DFT results

Ca₃GaN₃ (No. 176) by r²SCAN -> volume of the unit cell 224.0 Å³, number of formula units Z 2
PbSi₄C₅ (No. 119) by GFN1-xTB (tight binding) -> volume of the unit cell (Z = 2) 245.4 Å³, volume per atom 12.27 Å³
B5N4As (I-4m2) by SG4 -> volume of the unit cell 141.8 Å³, number of atoms in the cell 20
Cd(OH)Cl (No. 166) by HSE06+D3 -> volume of the unit cell (hexagonal axes) 734.4 Å³, number of atoms in the cell 48